We ran r²SCAN on Ru2ZnSi2 (I4/mmm, #139) and found that its ΔH_f is -0.26 eV per atom.
We ran r2SCAN+U on Co3Si4O12 (C2) and found that its crystal density is 3.87 g/cc and its energy above the lowest-energy combination of other phases is 120 meV per atom.
When AgBiO2 (C2/c, #15) is calculated with HSE, the theoretical minimum direct energy gap is 2.71 eV, the crystal density is 6.37 g/cc and the energy above the lowest-energy combination of other phases is 38 meV per atom.
When a W2MoSiGe5(001) slab (C2, #5) (6.7 Å film) is calculated with revTPSS (remark: doubtful: it includes the strain energy of another functional's geometry), the surface formation energy is 1.78 J/m2.
We ran LDA on Al5As4Sb (R3m, #160) (remark: doubtful: it includes the strain energy of another functional's geometry) and found that its ΔH_f is -0.38 eV per atom.
We ran MACE-MPA-0 (machine-learned potential) on AuCd-type MoPt (+0.75% biaxial strain in the (010) plane) and found that its E_strain is 2.930 meV per atom and its average in-plane stress (σ_xx + σ_yy)/2 (tensile > 0) is 4.056 GPa.
When CuSnF6 (P-1, #2) is calculated with r²SCAN, the current spin polarization along the optimal direction is 0.0 %, the maximum altermagnetic spin splitting is 0.00 eV and the average altermagnetic spin splitting is 0.000 eV.
When Cu3S8 (R-3) is calculated with r²SCAN, the net magnetic moment μ is 0.00 μ_B/atom.